First-principles data

We ran DFT-r2SCAN on Ni₂Cu₃AlIn₄ (space group Cm) and found that its unit cell volume (Z = 2) is 318.1 Å³.
We ran r²SCAN+rVV10 on PbMoSe3Te (space group Pm) and found that its unit cell volume is 157.3 Å³, its number of formula units Z is 1 and its volume per atom is 26.22 Å³.
We ran DFT-PBEsol on Ta₃V₇Si₆ (space group P6̄2m) and found that its cell volume V (Z = 1) is 220.0 Å³.
We ran DFT-r2SCAN on Cu₂ZrO₄ (space group I4₁/a) and found that its unit cell volume (28 atoms) is 284.8 Å³.
When MgAl (space group Fd3̄m) is calculated with rSCAN, the cell volume V (Z = 8) is 303.5 Å³.
We ran SevenNet-l3i5 (machine-learned potential) on BaIrGa₂ (space group P6₃/mmc) and found that its cell volume V (Z = 2) is 192.0 Å³.
We ran DFT-PBE on cubic CsPbBr₃ and found that its volume of the unit cell (5 atoms) is 216.7 Å³.
We ran PET-MAD-S 1.6 (machine-learned potential) on 2H-CuGaO₂ and found that its volume of the unit cell is 87.23 Å³ and its number of atoms in the cell is 8.
We ran DFT-PBE on Al₂CoRu (space group P4/mmm) and found that its cell volume V is 50.72 Å³ and its number of atoms in the cell is 4.
When BaCa₂As₂ (space group P3̄m1) is calculated with r²SCAN+rVV10, the cell volume is 162.5 Å³ and the number of formula units Z is 1.
We ran PBEsol+D3(BJ) on cubic perovskite LaAlO₃ and found that its cell volume V is 52.94 Å³ and its number of formula units Z is 1.
We ran PET-OMat-S (machine-learned potential) on D022 VPt3 (space group I4/mmm) and found that its unit cell volume is 119.5 Å³ and its number of atoms in the cell is 8.